Computed values

We ran r2SCAN + SOC on wurtz-stannite AgCd2GaSe4 (Pmn21) (remark: The undoped crystal's own electrons and holes change the coefficient by 10 μV/K or more up to 10¹⁸ per cm³ at 900 K, and the second set's often at heavier doping and lower temperature too. Those values hang on the gap, and on giving electrons and holes the same relaxation time. r2SCAN usually makes a gap too narrow. HSE06 gives these bands a gap of 1.46 eV) and found that its ratio of a-axis electrical conductivity to relaxation time at 600 K without doping is 0.00031 ×10¹⁸ per Ω m s, its ratio of a-axis electrical conductivity to relaxation time at 900 K without doping is 0.014 ×10¹⁸ per Ω m s, its undoped electrical conductivity over relaxation time along the b axis at 600 K is 0.00035 ×10¹⁸ per Ω m s, its undoped electrical conductivity over relaxation time along the b axis at 900 K is 0.015 ×10¹⁸ per Ω m s, its σc/τ (undoped, 600 K) is 0.00035 ×10¹⁸ per Ω m s and its σc/τ (undoped, 900 K) is 0.015 ×10¹⁸ per Ω m s.
We ran r2SCAN on BaPd3Au2 (P6/mmm) and found that its Vzz(Ba) is 9.95 ×10²¹ V/m², its barium electric field gradient (EFG) asymmetry parameter is 0.00, its Ba quadrupolar coupling magnitude is 56.8 MHz, its highest NQR transition frequency for Ba is 28.4 MHz, its Vzz(Pd) is 7.12 ×10²¹ V/m² and its palladium electric field gradient (EFG) asymmetry parameter is 0.86.
We ran r2SCAN on K2Cd(SeO3)2 (R-3m) and found that its conduction-band Fröhlich electron–phonon coupling constant is 3.62, its electron-polaron binding energy Eb is 144 meV, its m*_pol (electron) is 1.7 m_e, its hole polaron coupling constant (Froehlich alpha) is 13.3 and its averaged LO-phonon energy ELO is 38 meV.
When a (010)-oriented MgCdHgS3 surface (Imm2) (10.3-Å-thick slab) is calculated with PET-OMat-S (machine-learned potential), the surface energy γ is 0.36 J/m2.
When BaPt4Si12 (Im-3) is calculated with r2SCAN, the number of 5p electrons per barium atom in filled states is 5.9, the barycentre of the filled part of the Ba 5p band referenced to the Fermi energy is -12.78 eV, the number of 5d electrons per platinum atom in filled states is 8.9, the barycentre of the filled part of the Pt 5d band referenced to the Fermi energy is -4.10 eV, the number of 3p electrons per silicon atom in filled states is 2.7 and the barycentre of the filled part of the Si 3p band referenced to the Fermi energy is -3.34 eV.
When La2MgRuO6 (R-3) is calculated with r2SCAN, the depth of the opposite-spin VBM below the overall VBM is 0.47 eV and the spin splitting between the conduction band edges is 2.02 eV.
When 3R-tungsten(IV) selenide (absolute temperature 300 K) is calculated with r2SCAN+rVV10, the cubic-to-harmonic force ratio in percent at classical thermal displacements is 12, the percentage contribution of four-phonon processes to the scattering of heat-carrying phonons is 2 and the wave-like tunneling share of κL in percent is 0.00.
We ran r2SCAN+rVV10, with faces that a learned potential relaxed and DFT didn't on Ga4SbAs3 (P-43m) (face: (1 0 0)) and found that its E_f (5 nm NP, from slabs relaxed by MLIP, not DFT) is -0.197 eV per atom.
We ran r2SCAN on ZrVMo (Imma) and found that its absorption cross section per particle volume (C_abs/V) for a small sphere immersed in water, 400 to 700 nm is 9.7 μm²/μm³ and its absorption cross section per particle volume (C_abs/V) for a small sphere immersed in water, 700 to 1350 nm is 3.3 μm²/μm³.
When HfTiNbGe (P4mm) is calculated with PET-MAD-S 1.6 (machine-learned potential), the bulk modulus K is 121 GPa.
We ran r2SCAN+rVV10 on KNa4Cl5 (R-3m) and found that its formation energy per atom is -2.17 eV per atom.
When BiMoF6 (R-3) is calculated with r2SCAN+U, the pressure derivative of the band gap is -47.3 meV/GPa, the calculated volumetric deformation potential of the energy gap is 0.60 eV, the calculated volume deformation potential of the minimum direct band gap is -0.04 eV, the log-log slope of magnetic moment versus volume is 0.00 and the bulk modulus is 12.6 GPa.